Cr2O5 in P212121 by r2SCAN+U -> average electron effective mass 6.20 mₑ
TlSiS3 in P-31m, no. 162, (0001)-plane biaxial strain: +1% by r2SCAN+D3(BJ) -> lowest zone-center optical phonon frequency (negative if imaginary) 28.48 cm-1
a-TiZrOx (Ti:Zr = 56:44) by r2SCAN+rVV10 (remark: a learned potential made the glass) -> density 4.766 g cm⁻³, elastic modulus (E) 145.169 GPa, average cation coordination number 6.275, average distance between bonded atoms 2.044 angstrom, ΔE_form -3.466 eV atom⁻¹
Ni3Rh5 in Cmmm, no. 65 by DFT-r2SCAN -> largest site-resolved magnetic moment 1.01 μ_B, J_s 0.67 T, magnitude of the spin polarisation P at the Fermi energy 28 %, FM stabilisation energy against the most favourable competing order 48 meV per magnetic atom
SrSc2O4 in Fd-3m, no. 227 by DFT-PBEsol -> volume per atom 14 Å3/atom
NF3 in I-43d, no. 220, (110) surface by r2SCAN+rVV10 -> valence band maximum below the vacuum level 8.9 eV
HfTaNbC3 in Imm2, -0.5% uniaxial strain along [100] by DFT-PBEsol -> DOS within ~0.2 eV of E_F 0.295 states/eV per atom, ΔE vs. the undeformed cell 0.452 meV atom⁻¹, applied uniaxial stress (σ > 0 for tension) -2.543 GPa
Hf0.7Y0.3O1.85/4H-SiC interface by DFT-r2SCAN (remark: a learned potential made the glass) -> mass density of the insulator 7.863 g cm⁻³, ion-clamped dielectric constant of the insulator 4.006
La4Rh3Ge in Pmm2, no. 25 by DFT-r2SCAN -> Drude plasma energy ħΩ_p 2.77 eV, Fermi velocity v_F (rms) 3.66 ×10⁵ m/s, electrical resistivity times electron MFP 24.7 ×10⁻¹⁶ Ω m², minimum plasma frequency 2.28 eV, largest principal plasma frequency 2.98 eV, resistivity–mean free path product along the best axis 21.4 ×10⁻¹⁶ Ω m²
Rh4Zn3Sn in R-3m by DFT-r2SCAN -> resistivity × MFP, worst axis 14.2 ×10⁻¹⁶ Ω m²
Cs2Rb2Sb2O5 in Cm by r2SCAN+rVV10 shifted to the HSE06 gap -> n(0) 1.81, ε_∞ 3.27, refractive index n (λ = 589 nm) 1.86, optical birefringence (λ → ∞) 0.061, Δn at 589 nm 0.075, Abbe number V_d 20
Au2TaF3 in Pm, no. 6 by DFT-r2SCAN -> calculated E_g 0.0 eV
WNbCu3Al3 in P4mm, no. 99 by DFT (LDA) -> DOS within ~0.2 eV of E_F 0.627 states/eV per atom
Hf2Ni2Ga in P4/mbm by DFT-r2SCAN -> EFG V_zz (Hf) 17.9 ×10²¹ V/m², (V_xx − V_yy)/V_zz at the Hf site 0.64, unsigned quadrupole coupling constant (QCC) of Hf 1457 MHz, highest nuclear quadrupole resonance frequency of hafnium 299 MHz, EFG V_zz (Ni) 5.79 ×10²¹ V/m², (V_xx − V_yy)/V_zz at the Ni site 0.58
Ba3SnO5 in I4/mcm by DFT-r2SCAN -> elastic stiffness constant C11 107 GPa, elastic stiffness constant C12 32.3 GPa, elastic stiffness constant C13 55.1 GPa, elastic stiffness constant C33 121 GPa, elastic stiffness constant C44 45.6 GPa, elastic stiffness constant C66 27.7 GPa
PdAuNiSn2 in P3m1 by DFT-HSE06 -> lowest zone-center optical phonon frequency (negative if imaginary) 60.93 cm-1